| compound | symmetry | method | result |
|---|---|---|---|
| LiTi(CO3)(PO4) | P21 | r2SCAN meta-GGA | energy above the convex hull 46 meV per atom; atomization energy per atom 5.77 eV atom⁻¹; ρ_calc 2.34 g/cc |
| CrWTa₄ | #123 | r2SCAN meta-GGA | shear modulus 70.0 GPa; Young's modulus 190 GPa; ν 0.36; ρ_calc 16 g/cc; incompressibility K 219 GPa; universal anisotropy index (5G_V/GR + KV/KR − 6) 0.29 |
| Ti₄AgSe₈ | #166 | r2SCAN meta-GGA | Fermi-level DOS projected onto Ag 4d orbitals (per eV per Ag atom) 0.024; Fermi-level DOS projected onto Ti 3d orbitals (per eV per Ti atom) 0.97; Fermi-level DOS projected onto Se 4p orbitals (per eV per Se atom) 0.081 |
| FeCo2Pt5 | Imma | PET-OMat-S (machine-learned potential) | V/N 14.2 Å^3/atom |